crystal & space group & system & method & result \\
\hline
SmOCl & P4/nmm & at 300 K & r2SCAN meta-GGA & lattice thermal conductivity 5.9 W/(m K); isotopically pure lattice thermal conductivity 6.0 W/(m K); lattice thermal conductivity in 100 nm grains 4.6 W/(m K); lattice thermal diffusivity 2.9 mm²/s; isochoric heat capacity 2.02 MJ/(m³ K); heat capacity weighted anharmonic linewidth percent of frequency 2.1 \\
Ca2ZnAs2 & Cmc21 & at 300 K & r2SCAN meta-GGA & lattice thermal conductivity (a) 3.4 W/(m K); lattice thermal conductivity (b) 1.6 W/(m K); lattice thermal conductivity (c) 2.3 W/(m K) \\
Th$_{2}$PON & P3m1, #156 & at 300 K & r2SCAN meta-GGA & lattice thermal conductivity (a) 15 W/(m K); lattice thermal conductivity (b) 15 W/(m K); lattice thermal conductivity (c) 12 W/(m K) \\
SmLiP$_{4}$O$_{12}$ & C2/c, #15 & at 300 K & r2SCAN meta-GGA & lattice thermal conductivity (a) 3.3 W/(m K); lattice thermal conductivity (b) 3.0 W/(m K); lattice thermal conductivity (c) 3.0 W/(m K) \\
WTeSe & P$\bar{6}$m2, #187 & at 600 K & r²SCAN+rVV10 & lattice thermal conductivity 11 W/(m K); isotopically pure lattice thermal conductivity 11 W/(m K); lattice thermal conductivity in 100 nm grains 7.0 W/(m K); lattice thermal diffusivity 6.3 mm²/s; isochoric heat capacity 1.77 MJ/(m³ K); heat capacity weighted anharmonic linewidth percent of frequency 0.64 \\
AgLaBaTe$_{3}$ & Cmcm, #63 & at 300 K & r²SCAN+rVV10 & lattice thermal conductivity (a) 1.8 W/(m K); lattice thermal conductivity (b) 0.66 W/(m K); lattice thermal conductivity (c) 0.95 W/(m K) \\
Zn$_{5}$SeS$_{4}$ & P3m1, #156 & at 600 K & r2SCAN meta-GGA & lattice thermal conductivity (a) 9.0 W/(m K); lattice thermal conductivity (b) 9.0 W/(m K); lattice thermal conductivity (c) 6.7 W/(m K) \\
Ba2LaSbO6 & R-3 & at 300 K & r2SCAN meta-GGA & lattice thermal conductivity 1.2 W/(m K); isotopically pure lattice thermal conductivity 1.2 W/(m K); lattice thermal conductivity in 100 nm grains 1.1 W/(m K); lattice thermal diffusivity 0.54 mm²/s; isochoric heat capacity 2.14 MJ/(m³ K); heat capacity weighted anharmonic linewidth percent of frequency 5.0 \\
MgPSeS2 & C2/m & at 600 K & r²SCAN+rVV10 & lattice thermal conductivity 2.9 W/(m K); isotopically pure lattice thermal conductivity 2.9 W/(m K); lattice thermal conductivity in 100 nm grains 2.1 W/(m K); lattice thermal diffusivity 1.6 mm²/s; isochoric heat capacity 1.80 MJ/(m³ K); heat capacity weighted anharmonic linewidth percent of frequency 3.3 \\
perovskite bismuth indate & Pna2$_{1}$, #33 & at 300 K & r2SCAN meta-GGA & lattice thermal conductivity (a) 3.4 W/(m K); lattice thermal conductivity (b) 3.0 W/(m K); lattice thermal conductivity (c) 2.9 W/(m K) \\
AgZn2GaS4 & I-42m & at 300 K & r2SCAN meta-GGA & lattice thermal conductivity 4.6 W/(m K); isotopically pure lattice thermal conductivity 4.7 W/(m K); lattice thermal conductivity in 100 nm grains 2.5 W/(m K); lattice thermal diffusivity 2.5 mm²/s; isochoric heat capacity 1.83 MJ/(m³ K); heat capacity weighted anharmonic linewidth percent of frequency 1.7 \\
chalcopyrite SnMgP$_{2}$ & - & at 600 K & r2SCAN meta-GGA & lattice thermal conductivity 8.7 W/(m K); isotopically pure lattice thermal conductivity 8.9 W/(m K); lattice thermal conductivity in 100 nm grains 4.2 W/(m K); lattice thermal diffusivity 5.5 mm²/s; isochoric heat capacity 1.60 MJ/(m³ K); heat capacity weighted anharmonic linewidth percent of frequency 1.7 \\